1. Ag$_4$GeP$_{10}$ in R3m: DFT-r2SCAN √⟨u_c²⟩ of Ag at 298 K 0.115 Å, 298 K rms displacement ⟨u_⊥c²⟩^(1/2) of silver atoms 0.110 Å, √⟨u_c²⟩ of Ge at 298 K 0.103 Å, 298 K rms displacement ⟨u_⊥c²⟩^(1/2) of germanium atoms 0.102 Å, √⟨u_c²⟩ of P at 298 K 0.093 Å, 298 K rms displacement ⟨u_⊥c²⟩^(1/2) of phosphorus atoms 0.090 Å
2. FeI$_3$O$_9$ in P6$_3$, temperature: 600 K: DFT-r2SCAN upper cut-off frequency enclosing 50% of the integrated spectral thermal conductivity κ(ω) for 100 nm grains 35 1/cm, upper cut-off frequency enclosing 90% of the integrated spectral thermal conductivity κ(ω) for 100 nm grains 157 1/cm
3. Y4GeSbTe2 in P2/m, 121Sb Mössbauer spectrum: r2SCAN+rVV10 isomer shift (IS) at the Sb site relative to InSb 1.64 mm/s, Sb quadrupole coupling constant -0.67 mm/s, principal component of the electric field gradient at the antimony site 1.53 ×10²¹ V/m², asymmetry parameter η of the Sb EFG tensor 0.27
4. ZnHf$_2$N, (11-20) film, ~10 Å thick, indexed on the ordered crystal's axes, outermost Zn replaced by Cd: DFT-PBEsol average nearest-neighbor distance ⟨d$_{NN}$⟩ 2.323 Å, thickness between the outermost atoms 8.493 Å, first-neighbor distance from a substitutional site to the film's host atoms 2.981 Å